Simulation summary

1. Ti-Co-Al compound TiCo₂Al in P4/mmm, tetragonal: MACE-MPA-0 (machine-learned potential) unit cell volume 49.81 Å³, number of atoms in the cell 4
2. Hf-Nb-Cr-In compound Hf₆NbCr₂In₃ in Cmmm, orthorhombic: r²SCAN unit cell volume (Z = 2) 471.0 Å³, volume per atom 19.63 Å³
3. Ca-Y-Cd-Ag compound CaYCdAg in F-43m, cubic: GGA-PBEsol unit cell volume (Z = 4) 391.2 Å³, volume per atom 24.45 Å³
4. Y-Ni-In compound Y₁₂Ni₆In in Im-3, cubic: r²SCAN unit cell volume (Z = 2) 921.9 Å³, volume per atom 24.26 Å³
5. PbCdH₄ (lead cadmium hydride) in P4/mmm, tetragonal: GGA-PBE unit cell volume (6 atoms) 75.76 Å³, volume per atom 12.63 Å³
6. Cs₂Li₃At₅ in C2/m, monoclinic: HSE cell volume 860.6 Å³, number of formula units Z 2
7. t-hafnia: r2SCAN+SOC cell volume V (6 atoms) 66.52 Å³, volume per atom 11.09 Å³
8. InGaSSe in P2/m: r²SCAN (remark: doubtful: it relaxed to a cell whose proportions differ from the given one's by over 8%) unit cell volume 204.2 Å³, number of formula units Z 2
9. W-Pd-Pt compound WPd₅Pt₃ in Imm2, orthorhombic: PET-OMAD-S (machine-learned potential) unit-cell volume 264.4 Å³, number of atoms in the cell 18
10. PdF2-type magnesium fluoride: LDA unit-cell volume 114.9 Å³, number of formula units Z 4
11. CaMgS₂O₈ in P-3m1, trigonal: PBEsol+D3 unit cell volume 146.6 Å³, number of atoms in the cell 12
12. AuSn₈Sb (gold tin antimonide) in C222, orthorhombic: GGA-PBEsol cell volume (Z = 2) 530.7 Å³
13. Mg15Al in P-6m2: r²SCAN unit-cell volume 353.3 Å³, number of atoms in the cell 16, volume per atom 22.08 Å³
14. Tl3Bi in P63/mmc: PET-MAD-S 1.6 (machine-learned potential) cell volume 277.6 Å³, number of formula units Z 2, volume per atom 34.70 Å³
15. Ir₂SiGe₃ in Pm, monoclinic: HSE12s conventional cell volume (6 atoms) 98.70 Å³
16. Ni2PdSn4 in C2/m: r²SCAN cell volume 267.0 Å³, number of formula units Z 2
17. W in Im-3m: rev-vdW-DF2 unit cell volume (2 atoms) 31.86 Å³, volume per atom 15.93 Å³
18. HgCd2Te2Se in Cmc21: r2SCAN+rVV10 unit cell volume 781.4 Å³, number of atoms in the cell 24
19. HgZnS₂ (mercury zinc sulfide) in P3m1, trigonal: Stillinger-Weber (force field) cell volume V 89.25 Å³, number of formula units Z 1
20. BaLa₂O₂ (barium lanthanum oxide) in I4/mmm, tetragonal: HISS unit cell volume (Z = 2) 348.0 Å³
21. InGaO₃ (indium gallium oxide) in Pna2₁, orthorhombic: LDA cell volume V 206.0 Å³, number of formula units Z 4, volume per atom 10.30 Å³
22. orthorhombic iodine in Cmce, orthorhombic: MS2 unit cell volume (8 atoms) 358.7 Å³
23. BaSrHf2O6 in P4/mmm: GGA-PBEsol conventional cell volume 141.1 Å³, number of atoms in the cell 10
24. YMg2In in F-43m: r²SCAN unit-cell volume 383.8 Å³, number of formula units Z 4, volume per atom 23.99 Å³
25. α-tungsten carbide: r2SCAN0 unit cell volume 20.48 Å³, number of formula units Z 1
26. Ba₃NAs in Pm-3m, cubic: GGA-PBEsol (remark: doubtful: two programs disagree under PBEsol) unit-cell volume 152.7 Å³, number of formula units Z 1
27. VMnIr2 in P4/mmm: r²SCAN (remark: doubtful) volume of the conventional unit cell 54.61 Å³, number of atoms in the cell 4, volume per atom 13.65 Å³
28. D8₈ Mn₅Si₃: HSE06+D3 volume of the unit cell 204.3 Å³, number of atoms in the cell 16, volume per atom 12.77 Å³
29. Ba₄Mg(CN₂)₄F₂ in P2₁/c, monoclinic: HSE unit-cell volume 575.3 Å³, number of formula units Z 2
30. TmNi₂P₂ (thulium nickel phosphide) in I4/mmm, tetragonal: r²SCAN unit cell volume 135.5 Å³, number of formula units Z 2
31. Fe-Pt compound Fe₂Pt in P-3m1, trigonal: GGA-PBEsol conventional cell volume 38.97 Å³, number of formula units Z 1
32. Cd₂SnO₄ (cadmium orthostannate) in C2/m, monoclinic: MACE-MPA-0 (machine-learned potential) cell volume V (14 atoms) 195.8 Å³